Q: What does r²SCAN, at 0 K, by one route give for wurtzite LaN?
A: The spontaneous electric polarisation (P_s) is 57.0 μC/cm².

Q: What does PET-OMAD-S (machine-learned potential) give for Sr2Ca2Sn3PbTe8 (C2/m)?
A: The volume is 33.1 A^3/atom.

Task: estimate the r²SCAN+rVV10 result for BaYAgSe2S (Cmcm).
Answer: vibrational free energy at 50 K 24 meV per atom, vibrational free energy at 100 K 19 meV per atom, vibrational free energy at 200 K -6 meV per atom, vibrational free energy at 298 K -41 meV per atom, vibrational free energy at 600 K -194 meV per atom and vibrational free energy at 1000 K -456 meV per atom

Task: estimate the r²SCAN+rVV10 with HSE06 band edges result for F substituting for O (F_{O}) in WO2Cl2 (Pmc2_1) (2a site (0, 0.49, 0.48), in equilibrium with the host's decomposition products) (remark: further charges may be stable; Its formation energy is below zero at every Fermi level, so either the crystal takes up this defect in bulk, or a competing phase that would limit it isn't listed).
Answer: formation energy E_f of the defect with charge +1 for a Fermi level at the top of the valence band -2.38 eV and formation energy E_f of the defect with charge -2 for a Fermi level at the top of the valence band 6.59 eV